Compound	Symmetry	Case	Method	Remark	Result
Li8PtO6	R-3	electrons	r2SCAN+SOC	-	thermopower S with 1e+18 carriers/cm³ at 300 K -743 uV/K; thermopower S with 1e+19 carriers/cm³ at 300 K -545 uV/K; thermopower S with 1e+20 carriers/cm³ at 300 K -348 uV/K; thermopower S with 1e+21 carriers/cm³ at 300 K -160 uV/K
TiGe2O6	C2/c	electrons	r2SCAN+SOC	-	thermopower S with 1e+18 carriers/cm³ at 300 K -659 uV/K; thermopower S with 1e+19 carriers/cm³ at 300 K -461 uV/K; thermopower S with 1e+20 carriers/cm³ at 300 K -268 uV/K; thermopower S with 1e+21 carriers/cm³ at 300 K -114 uV/K
Pd3PtS4	P42/m	holes	r2SCAN+SOC	The undoped crystal's own electrons and holes change the coefficient by 10 μV/K or more up to 10¹⁹ per cm³ at 300 K, up to 10²⁰ at 600 K and up to 10²⁰ at 900 K, and the second set's often at heavier doping and lower temperature too. Those values, of which some even have their sign reversed, hang on the gap, and on giving electrons and holes the same relaxation time. r2SCAN usually makes a gap too narrow. HSE06 gives these bands a gap of 0.76 eV	thermopower S with 1e+18 carriers/cm³ at 300 K 29 uV/K; thermopower S with 1e+19 carriers/cm³ at 300 K 178 uV/K; thermopower S with 1e+20 carriers/cm³ at 300 K 204 uV/K; thermopower S with 1e+21 carriers/cm³ at 300 K 53 uV/K
CdZnTe2	Cm	electrons	r2SCAN+SOC	-	thermopower S with 1e+18 carriers/cm³ at 300 K -206 uV/K; thermopower S with 1e+19 carriers/cm³ at 300 K -68 uV/K
BaLaAuTe2Se	Cmcm	electrons	HSE06+SOC	-	thermopower S with 1e+18 carriers/cm³ at 300 K -419 uV/K; thermopower S with 1e+19 carriers/cm³ at 300 K -238 uV/K; thermopower S with 1e+20 carriers/cm³ at 300 K -97 uV/K; thermopower S with 1e+21 carriers/cm³ at 300 K -28 uV/K
AgCuTiTe3	C2/m	electrons	HSE06+SOC	-	thermopower S with 1e+18 carriers/cm³ at 300 K -569 uV/K; thermopower S with 1e+19 carriers/cm³ at 300 K -371 uV/K; thermopower S with 1e+20 carriers/cm³ at 300 K -175 uV/K; thermopower S with 1e+21 carriers/cm³ at 300 K -18 uV/K
BaMgO2	P4/nmm	electrons	r2SCAN+SOC	-	thermopower S with 1e+18 carriers/cm³ at 300 K -420 uV/K; thermopower S with 1e+19 carriers/cm³ at 300 K -228 uV/K; thermopower S with 1e+20 carriers/cm³ at 300 K -77 uV/K
Na4TeO5	P-1	electrons	r2SCAN+SOC	-	thermopower S with 1e+18 carriers/cm³ at 300 K -394 uV/K; thermopower S with 1e+19 carriers/cm³ at 300 K -205 uV/K; thermopower S with 1e+20 carriers/cm³ at 300 K -65 uV/K
Sb4O5Br2	P21/c	holes	HSE06+SOC	-	thermopower S with 1e+18 carriers/cm³ at 300 K 442 uV/K; thermopower S with 1e+19 carriers/cm³ at 300 K 252 uV/K; thermopower S with 1e+20 carriers/cm³ at 300 K 118 uV/K; thermopower S with 1e+21 carriers/cm³ at 300 K 58 uV/K
CaP7	P21/c	holes	HSE06+SOC	-	thermopower S with 1e+18 carriers/cm³ at 300 K 575 uV/K; thermopower S with 1e+19 carriers/cm³ at 300 K 378 uV/K; thermopower S with 1e+20 carriers/cm³ at 300 K 193 uV/K; thermopower S with 1e+21 carriers/cm³ at 300 K 52 uV/K
Zn3In2S6	P3m1	holes	HSE06+SOC	-	thermopower S with 1e+18 carriers/cm³ at 300 K 511 uV/K; thermopower S with 1e+19 carriers/cm³ at 300 K 317 uV/K; thermopower S with 1e+20 carriers/cm³ at 300 K 145 uV/K; thermopower S with 1e+21 carriers/cm³ at 300 K 11 uV/K
MgCdGe2As4	I-4	holes	HSE06+SOC	-	thermopower S with 1e+18 carriers/cm³ at 300 K 373 uV/K; thermopower S with 1e+19 carriers/cm³ at 300 K 207 uV/K; thermopower S with 1e+20 carriers/cm³ at 300 K 107 uV/K; thermopower S with 1e+21 carriers/cm³ at 300 K 41 uV/K
ScP3O9	Cc	electrons	r2SCAN+SOC	The electrons are so heavy that they may hop rather than move in bands, which the calculation assumes	thermopower S with 1e+18 carriers/cm³ at 300 K -702 uV/K; thermopower S with 1e+19 carriers/cm³ at 300 K -504 uV/K; thermopower S with 1e+20 carriers/cm³ at 300 K -307 uV/K; thermopower S with 1e+21 carriers/cm³ at 300 K -122 uV/K
W7MoSe16	P-6m2	holes	r2SCAN+SOC	The undoped crystal's own electrons and holes change the coefficient by 10 μV/K or more up to 10¹⁸ per cm³ at 900 K, and the second set's often at heavier doping and lower temperature too. Those values hang on the gap, and on giving electrons and holes the same relaxation time. r2SCAN usually makes a gap too narrow. HSE06 gives these bands a gap of 1.40 eV	thermopower S with 1e+18 carriers/cm³ at 300 K 475 uV/K; thermopower S with 1e+19 carriers/cm³ at 300 K 281 uV/K; thermopower S with 1e+20 carriers/cm³ at 300 K 129 uV/K; thermopower S with 1e+21 carriers/cm³ at 300 K 41 uV/K
t-Na3PS4	-	electrons	HSE06+SOC	-	thermopower S with 1e+18 carriers/cm³ at 300 K -426 uV/K; thermopower S with 1e+19 carriers/cm³ at 300 K -234 uV/K; thermopower S with 1e+20 carriers/cm³ at 300 K -80 uV/K
BaTiGeO5	C2/c	electrons	r2SCAN+SOC	-	thermopower S with 1e+18 carriers/cm³ at 300 K -591 uV/K; thermopower S with 1e+19 carriers/cm³ at 300 K -395 uV/K; thermopower S with 1e+20 carriers/cm³ at 300 K -219 uV/K; thermopower S with 1e+21 carriers/cm³ at 300 K -88 uV/K
Al4C2SeS	I-4	holes	r2SCAN+SOC	-	thermopower S with 1e+18 carriers/cm³ at 300 K 592 uV/K; thermopower S with 1e+19 carriers/cm³ at 300 K 397 uV/K; thermopower S with 1e+20 carriers/cm³ at 300 K 220 uV/K; thermopower S with 1e+21 carriers/cm³ at 300 K 95 uV/K
x-Ca2SiO4	-	electrons	HSE06+SOC	-	thermopower S with 1e+18 carriers/cm³ at 300 K -405 uV/K; thermopower S with 1e+19 carriers/cm³ at 300 K -213 uV/K; thermopower S with 1e+20 carriers/cm³ at 300 K -69 uV/K
TeS2O8	C2/m	holes	r2SCAN+SOC	The holes are so heavy that they may hop rather than move in bands, which the calculation assumes	thermopower S with 1e+18 carriers/cm³ at 300 K 802 uV/K; thermopower S with 1e+19 carriers/cm³ at 300 K 603 uV/K; thermopower S with 1e+20 carriers/cm³ at 300 K 405 uV/K; thermopower S with 1e+21 carriers/cm³ at 300 K 206 uV/K
ZrTi2O6	Cm	holes	r2SCAN+SOC	-	thermopower S with 1e+18 carriers/cm³ at 300 K 772 uV/K; thermopower S with 1e+19 carriers/cm³ at 300 K 574 uV/K; thermopower S with 1e+20 carriers/cm³ at 300 K 380 uV/K; thermopower S with 1e+21 carriers/cm³ at 300 K 198 uV/K
Bi2OSe2	P4/nmm	holes	HSE06+SOC	-	thermopower S with 1e+18 carriers/cm³ at 300 K 486 uV/K; thermopower S with 1e+19 carriers/cm³ at 300 K 287 uV/K; thermopower S with 1e+20 carriers/cm³ at 300 K 94 uV/K; thermopower S with 1e+21 carriers/cm³ at 300 K 59 uV/K
pyrite-type NiAs2	Pa-3	holes	r2SCAN+SOC	The undoped crystal's own electrons and holes change the coefficient by 10 μV/K or more up to 10²¹ per cm³ at 300 K, up to 10²¹ at 600 K and up to 10²¹ at 900 K, and the second set's often at heavier doping and lower temperature too. Those values hang on the overlap, and on giving electrons and holes the same relaxation time. r2SCAN can close a real gap. HSE06 gives these bands no gap	thermopower S with 1e+18 carriers/cm³ at 300 K 28 uV/K; thermopower S with 1e+19 carriers/cm³ at 300 K 28 uV/K; thermopower S with 1e+20 carriers/cm³ at 300 K 28 uV/K; thermopower S with 1e+21 carriers/cm³ at 300 K 30 uV/K
BaAs2	Pc	electrons	HSE06+SOC	-	thermopower S with 1e+18 carriers/cm³ at 300 K -451 uV/K; thermopower S with 1e+19 carriers/cm³ at 300 K -257 uV/K; thermopower S with 1e+20 carriers/cm³ at 300 K -93 uV/K; thermopower S with 1e+21 carriers/cm³ at 300 K -53 uV/K
monazite-type BiPO4	P21/c	electrons	HSE06+SOC	-	thermopower S with 1e+18 carriers/cm³ at 300 K -586 uV/K; thermopower S with 1e+19 carriers/cm³ at 300 K -389 uV/K; thermopower S with 1e+20 carriers/cm³ at 300 K -201 uV/K; thermopower S with 1e+21 carriers/cm³ at 300 K -68 uV/K
SmTaO4	P2/c	electrons	hybrid DFT (HSE06)	-	thermopower S with 1e+18 carriers/cm³ at 300 K -608 uV/K; thermopower S with 1e+19 carriers/cm³ at 300 K -411 uV/K; thermopower S with 1e+20 carriers/cm³ at 300 K -220 uV/K; thermopower S with 1e+21 carriers/cm³ at 300 K -68 uV/K
Bi2O2Te	I4/mmm	holes	r2SCAN+SOC	The undoped crystal's own electrons and holes change the coefficient by 10 μV/K or more up to 10²⁰ per cm³ at 300 K, up to 10²⁰ at 600 K and up to 10²⁰ at 900 K, and the second set's often at heavier doping and lower temperature too. Those values, of which some even have their sign reversed, hang on the overlap, and on giving electrons and holes the same relaxation time. r2SCAN can close a real gap. HSE06 gives these bands a gap of 0.05 eV	thermopower S with 1e+18 carriers/cm³ at 300 K 19 uV/K; thermopower S with 1e+19 carriers/cm³ at 300 K 30 uV/K; thermopower S with 1e+20 carriers/cm³ at 300 K 84 uV/K; thermopower S with 1e+21 carriers/cm³ at 300 K 30 uV/K
PtSe2	R-3m	holes	r2SCAN+SOC	The undoped crystal's own electrons and holes change the coefficient by 10 μV/K or more up to 10¹⁹ per cm³ at 300 K, up to 10²⁰ at 600 K and up to 10²⁰ at 900 K, and the second set's often at heavier doping and lower temperature too. Those values, of which some even have their sign reversed, hang on the gap, and on giving electrons and holes the same relaxation time. r2SCAN usually makes a gap too narrow. HSE06 gives these bands a gap of 0.46 eV	thermopower S with 1e+18 carriers/cm³ at 300 K -19 uV/K; thermopower S with 1e+19 carriers/cm³ at 300 K 310 uV/K; thermopower S with 1e+20 carriers/cm³ at 300 K 149 uV/K; thermopower S with 1e+21 carriers/cm³ at 300 K 35 uV/K
Ba3Sb2P	P-62m	electrons	HSE06+SOC	-	thermopower S with 1e+18 carriers/cm³ at 300 K -433 uV/K; thermopower S with 1e+19 carriers/cm³ at 300 K -244 uV/K; thermopower S with 1e+20 carriers/cm³ at 300 K -108 uV/K; thermopower S with 1e+21 carriers/cm³ at 300 K -23 uV/K
Ca5Te4S	Immm	holes	HSE06+SOC	-	thermopower S with 1e+18 carriers/cm³ at 300 K 379 uV/K; thermopower S with 1e+19 carriers/cm³ at 300 K 193 uV/K; thermopower S with 1e+20 carriers/cm³ at 300 K 70 uV/K; thermopower S with 1e+21 carriers/cm³ at 300 K 22 uV/K
YScN2	P4/mmm	electrons	HSE06+SOC	-	thermopower S with 1e+18 carriers/cm³ at 300 K -451 uV/K; thermopower S with 1e+19 carriers/cm³ at 300 K -256 uV/K; thermopower S with 1e+20 carriers/cm³ at 300 K -94 uV/K; thermopower S with 1e+21 carriers/cm³ at 300 K -23 uV/K
CaGaO(BO3)	Ccc2	electrons	r2SCAN+SOC	-	thermopower S with 1e+18 carriers/cm³ at 300 K -409 uV/K; thermopower S with 1e+19 carriers/cm³ at 300 K -217 uV/K; thermopower S with 1e+20 carriers/cm³ at 300 K -71 uV/K
BaCuScSe3	Cmcm	holes	r2SCAN+SOC	The undoped crystal's own electrons and holes change the coefficient by 10 μV/K or more up to 10¹⁸ per cm³ at 900 K, and the second set's often at heavier doping and lower temperature too. Those values hang on the gap, and on giving electrons and holes the same relaxation time. r2SCAN usually makes a gap too narrow. HSE06 gives these bands a gap of 1.37 eV	thermopower S with 1e+18 carriers/cm³ at 300 K 431 uV/K; thermopower S with 1e+19 carriers/cm³ at 300 K 240 uV/K; thermopower S with 1e+20 carriers/cm³ at 300 K 99 uV/K; thermopower S with 1e+21 carriers/cm³ at 300 K 39 uV/K